{"formula": "nickel platinum oxide (NiPtO4)", "sg": "Cmmm, #65", "case": "T = 600 K", "xc": "r2SCAN+U", "v_median of heat carriers along the axis of largest κ [km s⁻¹]": 3.1, "median lifetime of heat-carrying phonons along the direction of highest thermal conductivity [ps]": 8.5}